First-principles data

1. rutile titania [P4₂/mnm], Co hopping between interstitial positions, q = +3: DFT (r2SCAN) (remark: 1 of the search's elastic bands or relaxations gave no result, which could hide a lower path; The test that the top is a first-order saddle didn't settle; At the highest saddle the closed shell isn't the lowest electronic state; If the spin changes on the way, to 2 unpaired electrons, the barrier in r2SCAN could be as low as 1.09 eV; If the spin changes on the way, to 2 unpaired electrons, the barrier in HSE06 could be as low as 0.88 eV; If the spin changes on the way, to 4 unpaired electrons, the barrier in r2SCAN in the smaller cell could be as low as 1.37 eV) [0 0 1] migration barrier 2.44 eV, migration barrier ΔE_m in all three dimensions (upper limit) 2.74 eV
2. cubic antiperovskite Ca₃OSn, Ca hopping between interstitial positions, ion charge: 2, path: the easiest: r²SCAN on a learned potential's paths diffusion energy barrier 0.32 eV
3. monoclinic zirconium dioxide, diffusion of the N_O-V_O complex, q = -1: RPA+ on r²SCAN's orbitals (remark: this method missed its lab check) [0 1 0] migration barrier 2.79 eV
4. GeO2, Na migration by the interstitial mechanism, α-quartz, charge +1: CCSD(T) embedded in RPA+ (remark: 1 of the search's elastic bands or relaxations gave no result, which could hide a lower path; this method missed its lab check) [0 0 1] migration barrier 0.09 eV
5. Zn2MnTa2O8 [C2/c], Zn migration by the interstitial mechanism, charge: 2, path: the easiest: HSE06 on a learned potential's paths diffusion energy barrier 0.87 eV
6. hexagonal boron nitride [P6₃/mmc], C hopping between interstitial positions, q = -2: hybrid DFT (HSE06) migration energy barrier E_m parallel to the (0 0 1) plane 1.06 eV
7. zinc-blende beryllium sulphide, Be hopping between interstitial positions, ion charge: 2, path: the easiest: HSE06 on a learned potential's paths diffusion energy barrier 0.78 eV
8. beryllium telluride (BeTe) [F4̄3m], Te vacancy hopping, ion charge: -2, path: the easiest: HSE06 on a learned potential's paths diffusion energy barrier 2.34 eV
9. zinc-blende aluminum arsenide, Hf hopping between interstitial positions, q = +1, unpaired electrons: 3: RPA+ on HSE06's orbitals (remark: If the spin changes on the way, to 1 unpaired electrons, the barrier in r2SCAN could be as low as 1.39 eV) three-dimensional diffusion barrier 2.16 eV
10. ε-Cu3Sn [Cmcm], Cu migration by the vacancy mechanism, path: the easiest: r²SCAN on a learned potential's paths diffusion energy barrier 0.48 eV
11. indium monosulfide (InS) [Pnnm], S vacancy hopping, ion charge: -2, path: the easiest: HSE06 on a learned potential's paths diffusion energy barrier 0.61 eV
12. zinc-blende cadmium telluride [F4̄3m], O hopping between interstitial positions, q = 0: hybrid DFT (HSE06) three-dimensional migration energy 1.06 eV